{"compound": "L12 TiRh3", "method": "r2SCAN, from the Fermi surface", "mean plasma frequency [eV]": 6.09}
{"compound": "Ho2Rh12As7", "space_group": "P-3", "method": "r2SCAN, from the Fermi surface", "mean plasma frequency [eV]": 2.21}
{"compound": "MnRh6Zn5", "space_group": "Cmmm", "method": "r2SCAN, from the Fermi surface", "mean plasma frequency [eV]": 3.60}
{"compound": "YPdGa", "space_group": "Pnma", "method": "PBEsol, from the Fermi surface", "mean plasma frequency [eV]": 3.71}
{"compound": "HfZr2Pd", "space_group": "Cmcm", "method": "PBEsol, from the Fermi surface", "mean plasma frequency [eV]": 2.53}